We ran r²SCAN on Co₆Pa₇Th₂ (space group R-3, #148) and found that its unit-cell volume (hexagonal axes, Z = 3) is 894.6 Å³ and its volume per atom is 19.88 Å³.
When AlIn₃P₄ (space group Cm, #8) is calculated with SevenNet-l3i5 (machine-learned potential), the unit-cell volume is 400.0 Å³, the number of formula units Z is 2 and the volume per atom is 25.00 Å³.